With DFT-r2SCAN, we obtain for La2Rh2Ga (space group C2/c, #15) a plasma frequency of 2.32 eV, a rms Fermi velocity of 3.31 ×10⁵ m/s, a resistivity times mean free path of 33.3 ×10⁻¹⁶ Ω m², a lowest plasma frequency of 2.18 eV, a highest plasma frequency of 2.47 eV and a resistivity times mean free path along best axis of 29.7 ×10⁻¹⁶ Ω m².
Calculations on Ti5CO2N2 (space group R-3m) with DFT-r2SCAN yield a plasma frequency of 5.30 eV, a rms Fermi velocity of 4.53 ×10⁵ m/s, a resistivity times mean free path of 8.72 ×10⁻¹⁶ Ω m², a lowest plasma frequency of 2.94 eV, a highest plasma frequency of 6.15 eV and a resistivity times mean free path along best axis of 6.72 ×10⁻¹⁶ Ω m².
Calculations on LaFe4B4 (space group P4_2/n, #86) with DFT-r2SCAN yield a plasma frequency of 1.08 eV, a rms Fermi velocity of 1.07 ×10⁵ m/s, a resistivity times mean free path of 48.9 ×10⁻¹⁶ Ω m², a lowest plasma frequency of 1.03 eV, a highest plasma frequency of 1.17 eV and a resistivity times mean free path along best axis of 45.1 ×10⁻¹⁶ Ω m².
Calculations on Hf4Zn2CN (space group P-3m1) with DFT-r2SCAN yield a plasma frequency of 4.17 eV, a rms Fermi velocity of 4.83 ×10⁵ m/s, a resistivity times mean free path of 14.5 ×10⁻¹⁶ Ω m², a lowest plasma frequency of 1.83 eV, a highest plasma frequency of 4.94 eV and a resistivity times mean free path along best axis of 10.6 ×10⁻¹⁶ Ω m².
With DFT-r2SCAN, we obtain for Pd5AgSb (space group P4/mmm, #123) a plasma frequency of 5.56 eV, a rms Fermi velocity of 7.07 ×10⁵ m/s, a resistivity times mean free path of 12.3 ×10⁻¹⁶ Ω m², a lowest plasma frequency of 5.25 eV, a highest plasma frequency of 6.13 eV and a resistivity times mean free path along best axis of 10.9 ×10⁻¹⁶ Ω m².
With r2SCAN+U, we obtain for Sr5BiNi2O10 (space group I4/mmm, #139) a plasma frequency of 1.80 eV, a rms Fermi velocity of 3.54 ×10⁵ m/s, a resistivity times mean free path of 58.1 ×10⁻¹⁶ Ω m², a lowest plasma frequency of 1.66 eV, a highest plasma frequency of 1.87 eV and a resistivity times mean free path along best axis of 54.6 ×10⁻¹⁶ Ω m².
Calculations on La5Cu (space group P4/mmm) with DFT-r2SCAN yield a plasma frequency of 3.05 eV, a rms Fermi velocity of 3.05 ×10⁵ m/s, a resistivity times mean free path of 17.4 ×10⁻¹⁶ Ω m², a lowest plasma frequency of 1.99 eV, a highest plasma frequency of 3.45 eV and a resistivity times mean free path along best axis of 13.7 ×10⁻¹⁶ Ω m².
With r2SCAN+rVV10, we obtain for Y4Bi2PSe (space group P2/m, #10) a plasma frequency of 3.41 eV, a rms Fermi velocity of 6.63 ×10⁵ m/s, a resistivity times mean free path of 28.4 ×10⁻¹⁶ Ω m², a lowest plasma frequency of 3.22 eV, a highest plasma frequency of 3.53 eV and a resistivity times mean free path along best axis of 27.2 ×10⁻¹⁶ Ω m².